Reported measurements

formula & method & conventional cell volume \\
\hline
ZrBe2 (AlB2 type, P6/mmm, 3 atoms per cell, X-ray diffraction) & experiment & 40.95 Å³, or 13.65 Å³ per atom \\